formula	space group	case	theory	remark	highest-frequency Γ mode without LO–TO splitting [cm^-1]
rhombohedral Sr₂GeI₆	R3̄m, no. 166	-	optPBE-vdW	without LO-TO splitting	163
orthorhombic CsCuSe	Cmcm, no. 63	-	MACE-MPA-0+D3(BJ) (machine-learned potential)	without LO-TO splitting	324
rhombohedral Ba₃AgUS₆	R3̄c, no. 167	-	r²SCAN+rVV10	without LO-TO splitting	355
Ba3CaGe2O6	P-3m1	-	r2SCAN meta-GGA	has imaginary modes; without LO-TO splitting	717
tetragonal CaFeRhP₂	I4̄m2, no. 119	-	MACE-MPA-0 (machine-learned potential)	without LO-TO splitting	310
orthorhombic Sr₂MnO₃	Immm, no. 71	-0.5% uniaxial strain along [010]	SevenNet-0 (machine-learned potential)	without LO-TO splitting	449
monoclinic GaAl₂BN₄	Pm, no. 6	-	r2SCAN meta-GGA	without LO-TO splitting	903
Cu2SnS3	Cc	+0.5% uniaxial strain along [001]	r2SCAN meta-GGA	without LO-TO splitting	354
La4Ga2Al	R-3m	-	HSE06 hybrid DFT	without LO-TO splitting	200
tetragonal TaZn₃	P4/mmm, no. 123	-	HSE06 hybrid DFT	without LO-TO splitting	203
monoclinic SnIrS	P2₁/c, no. 14	-	r2SCAN meta-GGA	without LO-TO splitting	327
Heusler VRu₂Si	-	at 2.5 GPa	SevenNet-0 (machine-learned potential)	not the ground state; without LO-TO splitting	247